Formula & Symmetry & Method & Result \\
\hline
AlAsInSb & Pm, #6 & PET-MAD-S 1.6 (machine-learned potential) & unit cell volume (8 atoms) 229.9 Å³ \\
Ge2S6ScTa & Fm-3m, #225 & PBEsol & unit cell volume 880.2 Å³; number of atoms in the cell 40 \\
Ag2LiO4S & I4/mmm, #139 & r2SCAN+D4 & unit cell volume (Z = 4) 412.8 Å³ \\
GeLa2SrTe2 & P-3m1, #164 & r2SCAN+rVV10 & volume of the unit cell (6 atoms) 203.6 Å³ \\
AsGa4N3 & P3m1, #156 & GFN1-xTB (tight binding) & unit cell volume (Z = 1) 125.2 Å³; volume per atom 15.65 Å³ \\
cubic antiperovskite AsBa3N & - & PET-OMat-S (machine-learned potential) & conventional cell volume (5 atoms) 165.2 Å³ \\
MoO6W & Pm, #6 & rev-vdW-DF2 & unit cell volume (8 atoms) 101.8 Å³ \\
Ba3Bi2La & Immm, #71 & r²SCAN & volume of the conventional unit cell 513.0 Å³; number of formula units Z 2 \\
V2Ir3 & I4/mmm & PBEsol & cell volume V 139.0 Å³; number of atoms in the cell 10 \\
SSeSnSr & Pmm2, #25 & SCAN & unit cell volume 113.4 Å³; number of formula units Z 1 \\
S2Se2SnZr & Pm, #6 & rVV10 & cell volume (6 atoms) 153.5 Å³; volume per atom 25.58 Å³ \\
MnNi5 & P-6m2, #187 & PBEsol & cell volume (6 atoms) 62.22 Å³; volume per atom 10.37 Å³ \\
Au4BaSr & C2/m, #12 & r2SCAN+D3(BJ)-ATM & unit cell volume 317.3 Å³; number of formula units Z 2 \\
AuCo2InSn4 & P-3m1 & PBEsol & unit cell volume (8 atoms) 159.6 Å³ \\
IrSeBr & Pmmn & rVV10 & cell volume (Z = 2) 144.6 Å³ \\
Ti3HfNb2GeSi2 & Amm2 & PET-MAD-S 1.6 (machine-learned potential) & cell volume (18 atoms) 296.1 Å³; volume per atom 16.45 Å³ \\
Al2LuO6Y & P-3m1, #164 & revTPSS & cell volume (Z = 1) 114.1 Å³ \\
Ga2SSi & I-42d, #122 & r²SCAN & unit cell volume (Z = 4) 344.3 Å³; volume per atom 21.52 Å³ \\
AuMgZr & P4/nmm, #129 & HSE06 & unit cell volume (6 atoms) 121.6 Å³ \\
C6H4P4N2F8 & P-1, #2 & r2SCAN+D4 & unit cell volume (Z = 2) 648.5 Å³ \\
Al5As2GaN4 & P3m1, #156 & PBE & conventional cell volume 172.4 Å³; number of formula units Z 1 \\
TiPdCuAu & I-4m2 & r²SCAN & volume of the conventional unit cell 118.5 Å³; number of formula units Z 2 \\
MgO3Sn & R32, #155 & MACE-MPA-0+D3(BJ) (machine-learned potential) & unit cell volume (hexagonal axes) 341.8 Å³; number of formula units Z 6 \\
CuK2O7P2 & Pnma, #62 & r2SCAN+U & cell volume (48 atoms) 714.7 Å³ \\